[r2SCAN + spin-orbit coupling] Rb3Ac2InO6 (C2/m): r2SCAN-calculated gap including spin-orbit effects = 2.59 eV
[r2SCAN + spin-orbit coupling] ThP₂S₆ (P4₂/m): r2SCAN-calculated gap including spin-orbit effects = 2.96 eV
[r2SCAN + spin-orbit coupling] C₈H₅BrN₂S (P-1): r2SCAN-calculated gap including spin-orbit effects = 2.61 eV
[r2SCAN + spin-orbit coupling] AuInS₂ (P2₁): r2SCAN-calculated gap including spin-orbit effects = 0.93 eV
[r2SCAN + spin-orbit coupling] Na₂Mg₃SnAs₄ (Cm): r2SCAN-calculated gap including spin-orbit effects = 0.07 eV
[r2SCAN + spin-orbit coupling] C18H30O2 (P-1): r2SCAN-calculated gap including spin-orbit effects = 3.59 eV
[r2SCAN + spin-orbit coupling] ordered AlSb₀.₅As₀.₅ (P-4m2): r2SCAN-calculated gap including spin-orbit effects = 0.91 eV
[r2SCAN + spin-orbit coupling] Cs₃Rb₂AtO₆ (C2/m): r2SCAN-calculated gap including spin-orbit effects = 1.61 eV
[r2SCAN + spin-orbit coupling] BaPdHfSe3 (Cmcm): r2SCAN-calculated gap including spin-orbit effects = 0.10 eV
[r2SCAN + spin-orbit coupling] Na2AgAcCl6 (R3): r2SCAN-calculated gap including spin-orbit effects = 4.17 eV
[r2SCAN + spin-orbit coupling] KCdClF₂ (P4/mmm): r2SCAN-calculated gap including spin-orbit effects = 3.64 eV
[r2SCAN + spin-orbit coupling] Sr₃GeH₂ (Cmcm): r2SCAN-calculated gap including spin-orbit effects = 0.61 eV
[r2SCAN + spin-orbit coupling] RbAgAl₂Cl₈ (P-3): r2SCAN-calculated gap including spin-orbit effects = 4.35 eV
[r2SCAN + spin-orbit coupling] BaZrNb2O8 (P-3m1): r2SCAN-calculated gap including spin-orbit effects = 4.55 eV
[r2SCAN + spin-orbit coupling] C8H10Cl3PTi (P-1): r2SCAN-calculated gap including spin-orbit effects = 2.28 eV
[r2SCAN + spin-orbit coupling] ordered SrTe₀.₅S₀.₅ (P4/mmm): r2SCAN-calculated gap including spin-orbit effects = 2.12 eV
[r2SCAN + spin-orbit coupling] Rb2Ag2SrBr6 (C2/m): r2SCAN-calculated gap including spin-orbit effects = 3.05 eV
[r2SCAN + spin-orbit coupling] BaCa₂ZnF₈ (P-1): r2SCAN-calculated gap including spin-orbit effects = 5.78 eV
[r2SCAN + spin-orbit coupling] K₂Hg(BrO₃)₂(NO₃)₂ (Pnnm): r2SCAN-calculated gap including spin-orbit effects = 2.86 eV
[r2SCAN + spin-orbit coupling] C₁₀H₉BrO₃ (P2₁): r2SCAN-calculated gap including spin-orbit effects = 3.63 eV
[r2SCAN + spin-orbit coupling] Na2PO3F (P212121): r2SCAN-calculated gap including spin-orbit effects = 5.45 eV
[r2SCAN + spin-orbit coupling] V2O5 (Cmcm): r2SCAN-calculated gap including spin-orbit effects = 2.49 eV; vs observed: V2O5 (Pmmn): band gap = 2.17 eV (n-type, bulk oxide)
[r2SCAN + spin-orbit coupling] Rb₂CaSe₂ (Ibam): r2SCAN-calculated gap including spin-orbit effects = 2.74 eV
[r2SCAN + spin-orbit coupling] C₁₅H₁₂N₄O₂ (P-1): r2SCAN-calculated gap including spin-orbit effects = 2.19 eV
[r2SCAN + spin-orbit coupling] KRaCl₃ (R-3): r2SCAN-calculated gap including spin-orbit effects = 5.47 eV
[r2SCAN + spin-orbit coupling] Al₂GeCl₈ (C2/m): r2SCAN-calculated gap including spin-orbit effects = 4.01 eV
[r2SCAN + spin-orbit coupling] KCo₅Se₈ (C2/m): r2SCAN-calculated gap including spin-orbit effects = 0.00 eV
[r2SCAN + spin-orbit coupling] Fr₂LiTlCl₆ (Fm-3m): r2SCAN-calculated gap including spin-orbit effects = 2.04 eV
[r2SCAN + spin-orbit coupling] NaZnO (C2/m): r2SCAN-calculated gap including spin-orbit effects = 1.13 eV
[r2SCAN + spin-orbit coupling] Bi₃AsTe₃ (P2₁/m): r2SCAN-calculated gap including spin-orbit effects = 0.00 eV
[r2SCAN + spin-orbit coupling] BaAg₂SiTeS₃ (P1): r2SCAN-calculated gap including spin-orbit effects = 1.26 eV
[r2SCAN + spin-orbit coupling] LaAgW₂O₈ (C2/m): r2SCAN-calculated gap including spin-orbit effects = 3.18 eV